Calculated properties

monoclinic MnF3 in C2/c / HSE06 / computed direct gap Eg^dir 2.38 eV
CsSmSiS4 in P212121 / r²SCAN and r²SCAN+rVV10 (remark: signs depend on the cell's orientation) / r52 (ionic) 0.52 pm/V / r41 (ionic) 0.13 pm/V / r63 (ionic) 0.14 pm/V